Computed values

| Crystal | Symmetry | Case | Functional | Remark | Net moment [μB per atom] |
|---|---|---|---|---|---|
| Nb$_2$Cr$_4$Zn$_3$C$_3$ | C2/c | - | r2SCAN meta-GGA | - | 0.00 |
| Co$_5$Al$_4$Ge | P4/mmm | ferromagnetic configuration | BEEF-vdW | - | 0.14 |
| Ba$_2$Mg$_8$Mn$_3$Rh$_6$Pd$_6$ | R$\bar{3}$m | - | r2SCAN+rVV10 | the magnetic order is undecided | 0.20 |
| Li$_4$MnCl$_6$F | I$\bar{4}$m2 | - | r2SCAN+U | - | 0.33 |
| CrFe$_3$Rh$_6$ | P2$_1$/m | - | r2SCAN meta-GGA | - | 0.99 |
| Ba$_3$Tc$_2$O$_9$ | R$\bar{3}$m | - | r2SCAN meta-GGA | - | 0.14 |
| Ti$_4$MnCo$_5$ | P4/mmm | - | r2SCAN meta-GGA | - | 0.78 |
| CsNpSnSe$_3$ | P2$_1$/m | - | r2SCAN+rVV10 | - | 0.67 |
| NaCd2Bi2 | P4/nmm | - | r2SCAN+rVV10 | - | 0.00 |
| BaSrFeTaO6 | F-43m | - | PBEsol+U+SOC | not the ground state | 0.50 |
| Ba$_3$ZnTiWO$_9$ | P3m1 | - | HSE06 hybrid DFT | - | 0.00 |
| U$_2$CoS$_5$ | C2/c | - | HISS | - | 0.62 |
| YMn3Pd12 | P4/mmm, tetragonal | - | r2SCAN meta-GGA | - | 0.00 |
| V$_3$Si$_2$N$_6$ | R3m | - | r2SCAN meta-GGA | the magnetic order is undecided | 0.05 |
| Fr2RuF6 | P-3m1, trigonal | - | r2SCAN meta-GGA | - | 0.00 |
| YAB (YAl3(BO3)4) | R32 | - | r2SCANh | - | 0.00 |